Q: What does DFT-r2SCAN give for Ni7Ge3 (C2/c)?
A: The volume of the unit cell (Z = 4) is 458.8 Å³.

Q: What does DFT-r2SCAN give for galena (lead sulfide) (Fm-3m)?
A: The unit-cell volume is 213.4 Å³ and the number of formula units Z is 4.

Q: What does DFT-r2SCAN give for triclinic Hf4CaO9 (P-1)?
A: The volume of the unit cell (Z = 2) is 333.5 Å³.

Task: estimate the DFT-r2SCAN result for monoclinic Cu4Cs4Te3Se (Cm).
Answer: unit cell volume (24 atoms) 985.6 Å³ and volume per atom 41.07 Å³

Task: estimate the SevenNet-l3i5 (machine-learned potential) result for rhombohedral Sn2W3Mo3 (R-3).
Answer: unit cell volume (hexagonal axes) 813.7 Å³ and number of formula units Z 6

Q: What does DFT-PBEsol give for MgBeGe2As4 (I-4)?
A: The conventional cell volume is 352.4 Å³, the number of formula units Z is 2 and the volume per atom is 22.03 Å³.

Task: estimate the r2SCAN+SOC result for trigonal WZr4HfN6 (P3m1).
Answer: volume of the conventional unit cell 139.3 Å³ and number of atoms in the cell 12

Q: What does GFN1-xTB (tight binding) give for Co3PtSi4 (R3)?
A: The unit-cell volume (hexagonal axes, 24 atoms) is 301.7 Å³ and the volume per atom is 12.57 Å³.

Q: What does SevenNet-0+D3(BJ) (machine-learned potential) give for monoclinic AsOF (Cc)?
A: The unit cell volume is 193.3 Å³ and the number of atoms in the cell is 12.

Q: What does DFT-PBEsol give for rock salt lead selenide (Fm-3m)?
A: The volume of the conventional unit cell is 227.4 Å³ and the number of formula units Z is 4.

Task: estimate the DFT-HSE06 result for tetragonal tungsten oxytetrachloride (I4).
Answer: volume of the conventional unit cell 358.2 Å³ and number of atoms in the cell 12

Q: What does PET-OMat-S (machine-learned potential) give for orthorhombic NiPtCoFe (Pmmm)?
A: The unit cell volume is 49.57 Å³ and the number of formula units Z is 1.

Task: estimate the MACE-MPA-0 (machine-learned potential) result for hexagonal BaHOBr (P63mc).
Answer: volume of the unit cell (Z = 2) 196.7 Å³

Q: What does DFT-HSE06 give for rhombohedral ZrTeH2 (R3m)?
A: The unit cell volume (hexagonal axes) is 167.5 Å³ and the number of formula units Z is 3.

Task: estimate the PET-OMat-S (machine-learned potential) result for cubic Co5Hf (F-43m).
Answer: unit-cell volume (Z = 4) 301.8 Å³

Q: What does DFT (LDA) give for Cu5Si (R32)?
A: The cell volume V (hexagonal axes) is 200.0 Å³ and the number of formula units Z is 3.

Q: What does HSE06+D3(BJ) give for AsSe2S3F (P1) (remark: doubtful: it relaxed to a cell whose proportions differ from the given one's by over 8%)?
A: The unit cell volume (Z = 1) is 165.0 Å³.

Q: What does rVV10 give for monoclinic Pd3Te2Se2 (Cm)?
A: The cell volume is 316.4 Å³, the number of atoms in the cell is 14 and the volume per atom is 22.60 Å³.

Task: estimate the r2SCAN+rVV10 result for tetragonal BiBa2 (I4/mmm).
Answer: unit cell volume (Z = 2) 301.0 Å³

Q: What does PET-MAD-S 1.6 (machine-learned potential) give for rhombohedral indium(I) selenide (R-3m)?
A: The volume of the conventional unit cell (hexagonal axes, 18 atoms) is 502.4 Å³.

Task: estimate the optB88-vdW result for tetragonal TlNb2 (I4/mmm).
Answer: unit-cell volume 120.2 Å³ and number of atoms in the cell 6

Q: What does DFT-r2SCAN give for tetragonal GeBi2Se2Te2 (I-4m2)?
A: The unit cell volume (Z = 2) is 421.2 Å³.

Task: estimate the SevenNet-0 (machine-learned potential) result for tetragonal NbHfPb2O6 (I4mm).
Answer: cell volume (Z = 2) 284.7 Å³ and volume per atom 14.24 Å³

Q: What does PBE+D3(BJ) give for tellurium-I?
A: The volume of the conventional unit cell is 96.18 Å³ and the number of atoms in the cell is 3.

Task: estimate the DFT-r2SCAN result for ThScSn (I4/mmm).
Answer: unit cell volume (12 atoms) 335.6 Å³ and volume per atom 27.97 Å³

Task: estimate the DFT-r2SCAN result for tetragonal Ni2KAs2 (I4/mmm).
Answer: conventional cell volume 200.9 Å³ and number of formula units Z 2

Q: What does AM05 give for SrSiAs (R3)?
A: The cell volume V (hexagonal axes, Z = 12) is 910.2 Å³.

Task: estimate the DFT-r2SCAN result for tetragonal ordered Mg0.75Zn0.25O (P4/mmm).
Answer: unit-cell volume (8 atoms) 75.06 Å³ and volume per atom 9.382 Å³

Q: What does DFT-HSE06 give for scheelite-type barium tungstate?
A: The conventional cell volume (24 atoms) is 407.2 Å³ and the volume per atom is 16.97 Å³.

Q: What does r2SCAN+rVV10 give for CsHg2 (Imma)?
A: The cell volume V is 431.0 Å³ and the number of atoms in the cell is 12.

Task: estimate the r2SCAN+rVV10 result for tetragonal In3LiAs2Te2 (P-4m2).
Answer: cell volume V (Z = 1) 241.3 Å³ and volume per atom 30.16 Å³

Task: estimate the PBE+U result for trigonal V3CuYO8 (P3m1).
Answer: volume of the unit cell (13 atoms) 153.9 Å³